DFT results

trigonal BaOSeZn [No. 156] was studied in r²SCAN, where its phonon entropy at 50 K equals 21.6 J/(mol K), its phonon entropy at 100 K equals 56.0 J/(mol K), its phonon entropy at 200 K equals 107.2 J/(mol K), its phonon entropy at 298 K equals 142.4 J/(mol K), its phonon entropy at 600 K equals 208.8 J/(mol K) and its phonon entropy at 1000 K equals 259.2 J/(mol K).
Within r²SCAN, monoclinic ordered NiGe$_{0.75}$Si$_{0.25}$ [No. 11] is found to have a 300 K volume of 13.10 Å³/atom, a mass density at 300 K of 7.62 g/cm³, a static bulk modulus of 153 GPa, a B(0 K) of 150 GPa, a B(300 K) of 146 GPa and an isobaric heat capacity at 300 K of 47.2 J/(mol K).